{"compound": "Sn4As3", "space_group": "R-3m", "method": "r2SCAN+rVV10", "conventional cell volume (hexagonal axes) [Å³]": 523.5, "number of formula units Z": 3, "volume per atom [Å³]": 24.93}
{"compound": "ScZnGaO4", "space_group": "R3m", "method": "GGA-PBEsol", "conventional cell volume (hexagonal axes, Z = 3) [Å³]": 235.2}
{"compound": "silicon tetrabromide", "space_group": "No. 121", "method": "vdW-DF2", "conventional cell volume (10 atoms) [Å³]": 355.7}
{"compound": "indium aluminum gallium nitride (In2AlGa3N6)", "space_group": "No. 1", "method": "MACE-MPA-0 (machine-learned potential)", "conventional cell volume [Å³]": 152.9, "number of formula units Z": 1}
{"compound": "CdPbAsSb", "space_group": "Cc", "method": "SevenNet-0 (machine-learned potential)", "conventional cell volume [Å³]": 556.8, "number of atoms in the cell": 16}
{"compound": "delafossite silver aluminate", "space_group": "No. 166", "method": "DFT-LDA", "conventional cell volume (hexagonal axes) [Å³]": 128.0, "number of atoms in the cell": 12}
{"compound": "CaCdB4H16", "space_group": "No. 35", "method": "GGA-PBEsol", "conventional cell volume [Å³]": 439.6, "number of atoms in the cell": 44}
{"compound": "Ta2Ru3Cd4 intermetallic", "space_group": "No. 139", "method": "r²SCAN", "conventional cell volume [Å³]": 322.7, "number of atoms in the cell": 18}
{"compound": "12R-lead iodide", "method": "r2SCAN+rVV10", "conventional cell volume (hexagonal axes, Z = 6) [Å³]": 764.5, "volume per atom [Å³]": 42.47}
{"compound": "Sc2BrF5", "space_group": "No. 123", "method": "r²SCAN", "conventional cell volume [Å³]": 151.0, "number of atoms in the cell": 8, "volume per atom [Å³]": 18.87}
{"compound": "carbon ditelluride", "space_group": "No. 62", "method": "HSE06+D3", "conventional cell volume (Z = 4) [Å³]": 458.5, "volume per atom [Å³]": 38.20}
{"compound": "Cs3Al2Bi3 intermetallic", "space_group": "No. 11", "method": "r2SCAN+rVV10", "conventional cell volume (Z = 2) [Å³]": 628.3, "volume per atom [Å³]": 39.27}
{"compound": "indium bismuthide", "space_group": "No. 129", "method": "r²SCAN", "conventional cell volume [Å³]": 126.1, "number of formula units Z": 2, "volume per atom [Å³]": 31.52}
{"compound": "copper mercury tin oxide (Cu2Hg2SnO5)", "space_group": "No. 2", "method": "r2SCAN+U+rVV10", "conventional cell volume (20 atoms) [Å³]": 290.2}
{"compound": "PdSi3P2", "space_group": "No. 1", "method": "HISS", "conventional cell volume (Z = 2) [Å³]": 201.9}
{"compound": "titanium platinum silicide (Ti3Pt2Si)", "space_group": "No. 123", "method": "DFT-LDA", "conventional cell volume [Å³]": 86.08, "number of atoms in the cell": 6, "volume per atom [Å³]": 14.35}